Calculated properties

r2SCAN and r2SCAN+rVV10 run on InZn2AgTe4 [I-42m, tetragonal] (remark: signs depend on the cell's orientation) finished: electrons' part of the Pockels coefficient (r63) = -4.96 pm/V, electrons' part of the Pockels coefficient (r41) = -4.91 pm/V
r2SCAN run on CdCu2SiTe2S2 [C2, monoclinic] (remark: signs depend on the cell's orientation) finished: electrons' part of the Pockels coefficient (r32) = 2.56 pm/V, electrons' part of the Pockels coefficient (r43) = 2.65 pm/V, electrons' part of the Pockels coefficient (r63) = 1.77 pm/V, electrons' part of the Pockels coefficient (r52) = 1.80 pm/V, electrons' part of the Pockels coefficient (r22) = 1.53 pm/V, electrons' part of the Pockels coefficient (r41) = 1.89 pm/V
r2SCAN run on SbP3O9 [Cc, monoclinic] (remark: signs depend on the cell's orientation) finished: electrons' part of the Pockels coefficient (r33) = -1.00 pm/V, electrons' part of the Pockels coefficient (r11) = 0.10 pm/V, electrons' part of the Pockels coefficient (r31) = 0.27 pm/V, electrons' part of the Pockels coefficient (r21) = 0.09 pm/V, electrons' part of the Pockels coefficient (r53) = 0.25 pm/V, electrons' part of the Pockels coefficient (r62) = 0.08 pm/V
r2SCAN and r2SCAN+rVV10 run on GeO2N [Pm] (remark: signs depend on the cell's orientation) finished: electrons' part of the Pockels coefficient (r11) = 0.81 pm/V, electrons' part of the Pockels coefficient (r31) = -0.10 pm/V, electrons' part of the Pockels coefficient (r33) = -0.05 pm/V, electrons' part of the Pockels coefficient (r62) = -0.20 pm/V, electrons' part of the Pockels coefficient (r13) = 0.03 pm/V, electrons' part of the Pockels coefficient (r21) = -0.19 pm/V
r2SCAN run on Sr2VO7P [Cm, monoclinic] (remark: signs depend on the cell's orientation) finished: electrons' part of the Pockels coefficient (r11) = -4.10 pm/V, electrons' part of the Pockels coefficient (r13) = 0.92 pm/V, electrons' part of the Pockels coefficient (r51) = 0.97 pm/V, electrons' part of the Pockels coefficient (r62) = 0.02 pm/V, electrons' part of the Pockels coefficient (r53) = -0.11 pm/V, electrons' part of the Pockels coefficient (r31) = -0.11 pm/V
r2SCAN and r2SCAN+rVV10 run on In4CdP4Se [R3m, rhombohedral] (remark: signs depend on the cell's orientation) finished: electrons' part of the Pockels coefficient (r33) = -4.29 pm/V, electrons' part of the Pockels coefficient (r22) = 3.04 pm/V, electrons' part of the Pockels coefficient (r51) = 2.24 pm/V, electrons' part of the Pockels coefficient (r13) = 2.24 pm/V
r2SCAN run on ZrHf7O16 [P1, triclinic] (remark: signs depend on the cell's orientation) finished: electrons' part of the Pockels coefficient (r31) = -0.59 pm/V, electrons' part of the Pockels coefficient (r32) = 0.58 pm/V, electrons' part of the Pockels coefficient (r61) = -0.62 pm/V, electrons' part of the Pockels coefficient (r62) = 0.61 pm/V, electrons' part of the Pockels coefficient (r12) = -0.64 pm/V, electrons' part of the Pockels coefficient (r21) = 0.62 pm/V
r2SCAN run on Ca4Al6O13 (tetracalcium trialuminate) [I-43m, cubic] (remark: signs depend on the cell's orientation) finished: electrons' part of the Pockels coefficient (r41) = 0.15 pm/V